Calculated properties

BiMgCa2As (Cmc2_1)
functional: OFR2
volume of the conventional unit cell: 539.7 Å³
number of atoms in the cell: 20

PtIr2NiGe4 (Pm)
functional: PET-OMat-S (machine-learned potential)
volume of the conventional unit cell (8 atoms): 126.1 Å³
volume per atom: 15.76 Å³

Sc4InSbN2 (P-6m2)
functional: r²SCAN
volume of the conventional unit cell: 136.1 Å³
number of formula units Z: 1

K8Zn8Mo12O49 (P1)
functional: r²SCAN
volume of the conventional unit cell (Z = 1): 1170 Å³
volume per atom: 15.19 Å³

matlockite-type BaFCl (P4/nmm)
functional: SevenNet-l3i5 (machine-learned potential)
volume of the conventional unit cell: 146.1 Å³
number of atoms in the cell: 6

Al4Ir15 (P4/mmm)
functional: GGA-PBEsol
volume of the conventional unit cell: 273.9 Å³
number of formula units Z: 1

SnHgCu2S2Se2 (Ama2)
functional: PET-OMat-S (machine-learned potential)
volume of the conventional unit cell: 755.0 Å³
number of formula units Z: 4

Ni3Ru3Mo2NbW3 (P-1)
functional: r²SCAN+rVV10
volume of the conventional unit cell (Z = 1): 166.4 Å³

GaMg14LiS16 (I4/mmm)
functional: HSE
volume of the conventional unit cell: 1115 Å³
number of formula units Z: 2

Au2Mg (Fd-3m)
functional: MACE-MPA-0 (machine-learned potential)
volume of the conventional unit cell (Z = 8): 480.3 Å³

SnO (Cmce)
functional: DFT-LDA
volume of the conventional unit cell: 269.6 Å³
number of atoms in the cell: 16

BiVO4 (Cmmm)
functional: PET-MAD-S 1.6 (machine-learned potential)
volume of the conventional unit cell: 153.3 Å³
number of atoms in the cell: 12
volume per atom: 12.78 Å³

Ba3KGe4 (Pmm2)
functional: r²SCAN
volume of the conventional unit cell (Z = 1): 262.7 Å³

olivine-type MnLiAsO4
functional: PBE+U
volume of the conventional unit cell (Z = 4): 339.4 Å³

Ti3CN2 (Immm)
functional: GFN1-xTB (tight binding)
volume of the conventional unit cell: 113.0 Å³
number of formula units Z: 2

Cs2S2O6 (P63mc)
functional: r²SCAN
volume of the conventional unit cell (Z = 2): 407.4 Å³

HfHO (P4/nmm)
functional: r²SCAN+rVV10
volume of the conventional unit cell (Z = 2): 60.24 Å³
volume per atom: 10.04 Å³

La2AlGe (C2)
functional: GGA-PBEsol
volume of the conventional unit cell (8 atoms): 214.5 Å³
volume per atom: 26.82 Å³

Zn2MnCaBaAs2O2 (I4mm)
functional: r²SCAN
volume of the conventional unit cell (Z = 2): 324.6 Å³

Ni6HgO7 (P-3m1)
functional: r²SCAN+U
volume of the conventional unit cell: 141.1 Å³
number of atoms in the cell: 14

C14H4S12 (P-1)
functional: r²SCAN+D3(BJ)
volume of the conventional unit cell: 454.5 Å³
number of atoms in the cell: 30
volume per atom: 15.15 Å³

NaLa2(CO3)3F (P-6m2)
functional: r²SCAN
volume of the conventional unit cell (Z = 1): 194.9 Å³

TiZr2Al (Fm-3m)
functional: GGA-PBE
remark: not the ground state
volume of the conventional unit cell (16 atoms): 319.7 Å³

Cd6Se5S (P31m)
functional: PET-OMAD-S (machine-learned potential)
volume of the conventional unit cell (12 atoms): 330.7 Å³
volume per atom: 27.56 Å³

Pb5SnSi2 (Amm2)
functional: r²SCAN+SOC
volume of the conventional unit cell (Z = 2): 557.4 Å³

Zn2Al2InScO8 (Pm)
functional: GGA-PBE
volume of the conventional unit cell (14 atoms): 159.5 Å³

GaInNa2Te4 (I-42m)
functional: PET-OMat-S (machine-learned potential)
volume of the conventional unit cell: 599.7 Å³
number of formula units Z: 2
volume per atom: 37.48 Å³

Te2SbAsCl2 (Cm)
functional: PET-MAD-S 1.6+D3(BJ) (machine-learned potential)
volume of the conventional unit cell: 708.2 Å³
number of atoms in the cell: 24

GaTlSeTe (P3m1)
functional: PET-OMat-S+D3(BJ) (machine-learned potential)
volume of the conventional unit cell: 241.0 Å³
number of atoms in the cell: 8
volume per atom: 30.12 Å³

V5KSe8 (C2/m)
functional: r²SCAN
volume of the conventional unit cell (Z = 2): 593.9 Å³
volume per atom: 21.21 Å³

MgCaC3 (Pmn2_1)
functional: r²SCAN
volume of the conventional unit cell (10 atoms): 145.9 Å³
volume per atom: 14.59 Å³

zinc blende ScN
functional: DFT-LDA
volume of the conventional unit cell: 110.8 Å³
number of formula units Z: 4